film of cubic Nb(100) on triclinic HfZrO₄(001) [baddeleyite (001)]; r2SCAN+rVV10; shortest interfacial contact distance 2.02 angstrom; interface dipole Δ -0.20 eV
film of hexagonal Co(0001) on rhombohedral KNdTe₂(0001); r2SCAN+rVV10; shortest interfacial contact distance 3.26 angstrom; interface dipole Δ 2.50 eV